Calculated properties

| Compound | Space group | Method | Remark | Result |
|---|---|---|---|---|
| Ra7Ca2Mn3V2O20 | R-3m | r2SCAN+U | - | largest local moment 2.57 μ_B; net magnetization 0.00 T; energy advantage of parallel spin alignment over the best alternative arrangement -16 meV per magnetic atom |
| Mg$_8$MnSc$_{15}$O$_{32}$ | #12 | PBE0 | the magnetic order is undecided | largest local moment 3.38 μ_B; net magnetization 0.07 T |
| chromium arsenate | #109 | r2SCAN+U | - | largest local moment 2.36 μ_B; energy advantage of parallel spin alignment over the best alternative arrangement -13.4 meV per magnetic atom |
| NdMnAsTe | #59 | r2SCAN+rVV10 | 4f moments left out | largest local moment 4.00 μ_B; net magnetization 0.00 T; energy advantage of parallel spin alignment over the best alternative arrangement -383 meV per magnetic atom |
| Ga$_{15}$RuN$_{16}$ | #8 | r²SCAN | - | largest local moment 0.49 μ_B; net magnetization 0.03 T; energy advantage of parallel spin alignment over the best alternative arrangement 270 meV per magnetic atom |
| Yb2MoN4 | Pnma | r²SCAN | the magnetic order is undecided | largest local moment 0.83 μ_B; net magnetization 0.00 T; energy advantage of parallel spin alignment over the best alternative arrangement -1 meV per magnetic atom |
| ScTa$_6$Ge | #6 | r²SCAN | the magnetic order is undecided | largest local moment 0.06 μ_B; net magnetization 0.01 T; absolute spin polarisation at the Fermi level 1 %; energy advantage of parallel spin alignment over the best alternative arrangement 0.0 meV per magnetic atom |
| LaAuRuO$_4$ | #26 | r²SCAN | - | largest local moment 1.36 μ_B; net magnetization 0.00 T; absolute spin polarisation at the Fermi level 0.00 %; energy advantage of parallel spin alignment over the best alternative arrangement -80 meV per magnetic atom |
| Co$_2$MnO$_5$(OH) | #31 | r²SCAN | - | largest local moment 2.42 μ_B; net magnetization 0.29 T; energy advantage of parallel spin alignment over the best alternative arrangement -7 meV per magnetic atom |
| Hf4V3C3Cl7F | P3m1 | r²SCAN | - | largest local moment 2.36 μ_B; net magnetization 0.00 T; absolute spin polarisation at the Fermi level 0.00 %; energy advantage of parallel spin alignment over the best alternative arrangement -134 meV per magnetic atom |
| La$_2$FeRhTe$_6$ | #164 | r2SCAN+rVV10 | the magnetic order is undecided | largest local moment 3.36 μ_B; net magnetization 0.00 T; absolute spin polarisation at the Fermi level 0.00 %; energy advantage of parallel spin alignment over the best alternative arrangement -3 meV per magnetic atom |
| Fe$_5$Si$_2$B | #140 | r²SCAN | - | largest local moment 2.36 μ_B; net magnetization 0.00 T; absolute spin polarisation at the Fermi level 0.00 %; energy advantage of parallel spin alignment over the best alternative arrangement -5 meV per magnetic atom |
| MnRuSn | #129 | r²SCAN | - | largest local moment 3.89 μ_B; net magnetization 0.00 T; absolute spin polarisation at the Fermi level 0.00 %; energy advantage of parallel spin alignment over the best alternative arrangement -203 meV per magnetic atom |
| Sc$_2$N | #164 | r²SCAN | - | largest local moment 0.19 μ_B; net magnetization 0.00 T; absolute spin polarisation at the Fermi level 0.00 %; energy advantage of parallel spin alignment over the best alternative arrangement -32 meV per magnetic atom |
| MoSn15Ge16Si31N | P1 | r²SCAN | the magnetic order is undecided | largest local moment 1.29 μ_B; net magnetization 0.02 T; energy advantage of parallel spin alignment over the best alternative arrangement 0.0 meV per magnetic atom |
| YFe$_8$Co$_4$ | #139 | r²SCAN | - | largest local moment 2.92 μ_B; net magnetization 1.98 T; absolute spin polarisation at the Fermi level 55 %; energy advantage of parallel spin alignment over the best alternative arrangement 265 meV per magnetic atom |
| Co$_2$Pd$_3$ | #166 | r²SCAN | - | largest local moment 2.11 μ_B; net magnetization 0.83 T; absolute spin polarisation at the Fermi level 66 %; energy advantage of parallel spin alignment over the best alternative arrangement 7 meV per magnetic atom |
| Ta$_2$Co$_6$B | #225 | revTPSS | - | largest local moment 0.21 μ_B; net magnetization 0.11 T; absolute spin polarisation at the Fermi level 83 %; energy advantage of parallel spin alignment over the best alternative arrangement 4 meV per magnetic atom |
| VPd$_6$Al | #123 | r²SCAN | - | largest local moment 1.59 μ_B; net magnetization 0.00 T; absolute spin polarisation at the Fermi level 0.00 %; energy advantage of parallel spin alignment over the best alternative arrangement -30 meV per magnetic atom |
| MnFeSe2I | R3m | r2SCAN+rVV10 | - | largest local moment 4.25 μ_B; net magnetization 0.00 T; energy advantage of parallel spin alignment over the best alternative arrangement -258 meV per magnetic atom |
| Li4Mn2Si3O10 | C2/c | r2SCAN+U | - | largest local moment 4.17 μ_B; net magnetization 0.00 T; energy advantage of parallel spin alignment over the best alternative arrangement -2 meV per magnetic atom |
| MnFe$_2$Pd | #123 | r²SCAN | - | largest local moment 3.77 μ_B; net magnetization 2.18 T; absolute spin polarisation at the Fermi level 36 %; energy advantage of parallel spin alignment over the best alternative arrangement 28 meV per magnetic atom |
| La$_3$Mg$_4$Sn$_4$ | #71 | r²SCAN | - | largest local moment 0.09 μ_B; net magnetization 0.03 T; absolute spin polarisation at the Fermi level 29 % |
| Cu16Zn7TiSn8Se24S8 | P1 | r²SCAN | the magnetic order is undecided | largest local moment 1.13 μ_B; net magnetization 0.02 T; energy advantage of parallel spin alignment over the best alternative arrangement -1 meV per magnetic atom |